Compound  Space group  System  Theory  Remark  Result
orthorhombic magnesium nickel rhodium arsenide (Mg2NiRhAs2)  Pmn21, orthorhombic  (010) surface, non-spin-polarized  r2SCAN  -  surface energy 1.0 J/m²
triclinic silver nickel fluoride (AgNi2F6)  P-1, triclinic  -  r2SCAN+U  -  bulk over shear modulus 2.77; longitudinal sound speed 4.26 km/s; transverse sound speed 2.10 km/s; mean sound speed 2.36 km/s; Debye temperature 301 K; minimum lattice thermal conductivity 0.87 W/(m K)
BaCaMgSbP  Cmc21  at 600 K  r2SCAN+rVV10  -  frequency below which heat is carried (50%) 41 cm-1; frequency below which heat is carried (90%) 144 cm-1
monoclinic C8H4O4Zn  P21/c, monoclinic  -  r2SCAN+rVV10 shifted to the HSE06 gap  -  refractive index at 589 nm (at 54° from c) 1.72; refractive index at 589 nm (along b) 1.80; refractive index at 589 nm (at 34° from a) 1.93
orthorhombic thallium gold selenide (TlAuSe)  Cmcm, orthorhombic  -  optB86b-vdW  -  net magnetic moment 0.0 μB per atom
rhombohedral BaY3(BO3)4  R32, rhombohedral  -  r2SCAN  -  mean phonon frequency 466 cm-1; Debye temperature of the mean phonon frequency 894 K; widest phonon gap 224 cm-1; zero point energy 86.7 meV/atom; isochoric specific heat at 298 K 0.531 J/(g K)
orthorhombic dysprosium tungsten boride (DyWB4)  Pbam, orthorhombic  -  r2SCAN  -  rms displacement at 298 K (B, a) 0.058 Å; rms displacement at 298 K (B, b) 0.058 Å; rms displacement at 298 K (B, c) 0.062 Å
orthorhombic Ba-Al-Bi compound BaAlBi2  Cmcm, orthorhombic  -  r2SCAN+rVV10  -  mean Bader charge (Ba) 1.31 e; mean Bader charge (Al) 0.95 e; mean Bader charge (Bi) -1.13 e
TiCr6Mn2  C2/m  -  r2SCAN  -  density 6.42 g/cm³
Ti4CoSn  P4/mcc  (101) surface, 8.0 Å film  PET-OMat-S (machine-learned potential)  -  surface energy 1.3 J/m²
orthorhombic Sc-Cu-Ga compound Sc3Cu2Ga2  Immm, orthorhombic  -  r2SCAN  -  mean Bader charge (Sc) 1.49 e; mean Bader charge (Cu) -0.86 e; mean Bader charge (Ga) -1.38 e
rhombohedral indium aluminum phosphide (InAl3P4)  R3m, rhombohedral  -  GW (G₀W₀@PBEsol)  -  calculated band gap 1.7 eV
hexagonal cadmium selenide (CdSe)  P63mc, hexagonal  -  HSE06 with spin–orbit coupling  -  undoped Seebeck coefficient (900 K) -620 μV/K
monoclinic Na3In(PO4)2  C2/m, monoclinic  -  r2SCAN  -  field gradient Vzz (In) -4.36 ×10²¹ V/m²; field gradient's asymmetry (In) 0.60; quadrupole coupling size (In) 81.3 MHz; highest NQR line (In) 13.1 MHz; field gradient Vzz (P) -2.21 ×10²¹ V/m²; field gradient's asymmetry (P) 0.26
orthorhombic BaCaIrAgN  Imma, orthorhombic  (001) plane strained biaxially by +1%  r2SCAN  -  lowest optical phonon at the zone centre (negative if imaginary) 17.55 cm⁻¹
tetragonal In-Ga-Sn compound InGa2Sn2  I4/mmm, tetragonal  -  r2SCAN  -  unscreened plasma energy of free electrons 6.01 eV; least unscreened plasma energy over polarisations 4.11 eV; lowest plasmon 12.76 eV; plasmonic quality −ε1/ε2 at 633 nm 0.34; sunlight absorbed by an opaque piece 27 %; daylight through a 10 nm film 9 %
smithsonite (zinc carbonate)  -  Zn self-interstitial, in the growth limit that most favours this defect  r2SCAN with HSE06 band edges  further charges may be stable  formation energy with Fermi level in mid gap 4.05 eV
monoclinic C14H8N6O2  P21/c, monoclinic  -  r2SCAN+rVV10  -  field gradient Vzz (O) 13.5 ×10²¹ V/m²; field gradient's asymmetry (O) 0.05; quadrupole coupling size (O) 8.35 MHz; highest NQR line (O) 2.50 MHz
Sc5Ge2Te2  Cmce  Sc migration by the interstitial mechanism, path: the easiest  r2SCAN on a learned potential's paths  -  migration barrier 0.61 eV
hexagonal Hf-Zr-Pd-In compound HfZrPd4In2  P-6m2, hexagonal  -  r2SCAN  -  states at the Fermi level per eV per atom of its element (Hf 5d) 0.92; states at the Fermi level per eV per atom of its element (Zr 4d) 1.11; states at the Fermi level per eV per atom of its element (Pd 4d) 0.18; states at the Fermi level per eV per atom of its element (In 5s) 0.027; states at the Fermi level per eV per atom of its element (In 5p) 0.63
monoclinic Pd-Au-Sn compound PdAuSn6  C2/m, monoclinic  -  r2SCAN  -  plasma frequency 3.44 eV; rms Fermi velocity 4.98 ×10⁵ m/s; resistivity times mean free path 22.6 ×10⁻¹⁶ Ω m²; lowest plasma frequency 3.07 eV; highest plasma frequency 3.78 eV; resistivity times mean free path along best axis 19.4 ×10⁻¹⁶ Ω m²
monoclinic C4H8N4  P21/c, monoclinic  -  r2SCAN+rVV10  -  elastic constant (C44) 10.9 GPa; elastic constant (C55) 7.7 GPa; elastic constant (C66) 3.9 GPa; elastic constant (C15) 3.9 GPa; elastic constant (C25) 0.8 GPa; elastic constant (C35) 1.0 GPa
Cs3As2Br6Cl3  P-3m1  -  r2SCAN+rVV10 shifted to the HSE06 gap  -  refractive index at 589 nm (across c) 2.33; refractive index at 589 nm (along c) 2.32
MgTi2O4  Fd-3m  +1% uniaxial strain along [001]  PBEsol+DMFT  -  largest lasting moment of a d shell in the paramagnet 0.394 μB; largest instantaneous moment of a d shell 1.346 μB; mass enhancement of the quasiparticles 1.742
Fm-3m NaCl(100) on P-43m Cu3VS4(100)  -  -  r2SCAN+rVV10  -  shortest distance across 2.42 Å
Ba4PtN  C2/m  -  r2SCAN+rVV10  -  field gradient Vzz (N) -1.44 ×10²¹ V/m²; field gradient's asymmetry (N) 0.23; quadrupole coupling size (N) 0.710 MHz; highest NQR line (N) 0.572 MHz
cubic ruthenium osmium silicide (RuOs3Si4)  Im-3m, cubic  (321) surface  r2SCAN  -  surface energy 2.1 J/m²
triclinic silver lanthanum tungstate (LaAgW2O8)  P-1, triclinic  -  r2SCAN  -  elastic constant (C44) 31.9 GPa; elastic constant (C55) 48.1 GPa; elastic constant (C66) 44.2 GPa; elastic constant (C14) 1.0 GPa; elastic constant (C15) -2.7 GPa; elastic constant (C16) -22.0 GPa
paralstonite barium calcium carbonate  -  at T = 300 K  r2SCAN  -  lattice thermal conductivity (c) 1.6 W/(m K)
trigonal Cs-Rb-K-Bi compound CsRb3K2Bi2  P3m1, trigonal  -  r2SCAN+rVV10  -  energy above hull 19 meV/atom; cohesive energy 1.78 eV/atom; density 3.76 g/cm³; formation energy with spin-orbit coupling -0.500 eV/atom
Co2FeGa(110) (Fm-3m) on top of HfGeTe4(010) (Cmc21)  -  -  r2SCAN+rVV10  this method failed a lab check: work of separation  work of separation 0.95 J/m²
rhombohedral SrHf4(AsO4)6  R-3, rhombohedral  -  r2SCAN  -  electron Frohlich coupling 3.17; electron polaron binding 177 meV; electron polaron mass 1.1 m_e; mean longitudinal polar phonon 53 meV